| crystal | symmetry | case | method | result |
|---|---|---|---|---|
| TaNbSe | P4/nmm | - | r2SCAN+rVV10 | absorption cross section per particle volume (C_abs/V) for a small sphere immersed in water, 400 to 700 nm 15 μm²/μm³; absorption cross section per particle volume (C_abs/V) for a small sphere immersed in water, 700 to 1350 nm 4.3 μm²/μm³ |
| HfTi2Ni4Sb4(101) | I-42m | a half-occupied layer of Sb termination above Ni | r2SCAN | average surface energy 1.59 J m⁻²; filled surface-state level above E_v 0.30 eV; E_CBM − E_SS (lowest unoccupied surface state) 0.37 eV; directionally averaged mean tensile surface stress f 1.2 N/m |
| K2IrCl5·H2O | Pnma | - | r2SCAN shifted to the HSE06 gap | direct absorption edge (α = 1 μm⁻¹) 3.87 eV; theoretical blueshift of the absorption onset from the bandgap 0.45 eV; direct absorption edge (α = 10 μm⁻¹) 5.78 eV; direct absorption coefficient at 589 nm 0.00 per μm; limiting efficiency of a 0.5-micrometre-thick solar cell based on the direct absorption spectrum 0.3 % |
| LaMg2ZnP3 | P63/mmc | - | strained cells' stresses (r2SCAN) | longitudinal modulus M passed to AMSET 120 GPa |